Formula, Symmetry, Case, Method, Remark, Heat of formation [eV atom⁻¹]
triclinic Nb₂W₂CN₂, "P1, triclinic", -, r²SCAN, -, -0.53
monoclinic Ba₂AgO, "P2₁/c, monoclinic", -, r2SCAN+rVV10, -, -1.45
trigonal Y₂HfP₃, "P3̄m1, trigonal", -, r2SCAN+SOC, -, -1.73
Nb3W, Cmmm, -, r²SCAN, -, -0.01
tetragonal Co₅NiAl₂, "I4/mmm, tetragonal", -, PET-OMat-S (machine-learned potential), -, -0.22
Mg2TeO5, Cmcm, -, r²SCAN, -, -2.08
Ba2LaAcO4I2, Amm2, -, PBEsol, -, -2.93
hexagonal Ta₂Zr₂MoP₅, "P6̄m2, hexagonal", -, HSE06, doubtful: it includes the strain energy of another functional's geometry, -1.06
tetragonal ordered HgS₀.₄Se₀.₄Te₀.₂, "I4̄m2, tetragonal", -, r²SCAN, -, -0.22
rhombohedral Cs₃K₃MnBr₈, "R3̄m, rhombohedral", -, r2SCAN+U+rVV10, -, -1.83
BiFe₀.₁₂₅Al₀.₈₇₅O₃, "R3c, rhombohedral", random alloy, r2SCAN+U, -, -2.24
tetragonal HfZr₂Al, "P4/mmm, tetragonal", -, PBEsol, -, -0.29
defect chalcopyrite mercury thiogallate, -, -, MS2, -, -0.58
tetragonal Ba₂Au₃GaAl₄, "P4̄m2, tetragonal", -, r²SCAN, -, -0.59
orthorhombic Ca₂MnN₃, "Cmce, orthorhombic", -, r²SCAN, -, -0.98
orthorhombic C₃H₅N₃O₂, "Pna2₁, orthorhombic", -, r2SCAN+rVV10, -, -0.42
tetragonal LaCuAuGaGe, "P4̄m2, tetragonal", 2/2 SL, PBEsol, -, -0.60
tetragonal Y₅Ge₂Bi, "I4/mcm, tetragonal", -, r²SCAN, -, -0.88
orthorhombic ordered Mg₀.₅Zn₀.₅BeSe₂, "Pmn2₁, orthorhombic", -, r²SCAN, -, -1.00
rhombohedral Ta₂W₂O₁₁, "R3̄m, rhombohedral", -, r2SCAN+rVV10, -, -2.65
monoclinic BaSrLaNbO₆, "Cm, monoclinic", -, rev-vdW-DF2, -, -3.27
trigonal FeSn₂C₆P₆, "P3̄1m, trigonal", -, LDA, doubtful: it includes the strain energy of another functional's geometry, 1.16
tetragonal UNiGa₅, "P4/mmm, tetragonal", -, r²SCAN, -, -0.41
Ba₀.₉Sr₀.₁MoO₄, "I4₁/a, tetragonal", random alloy, r²SCAN, -, -2.76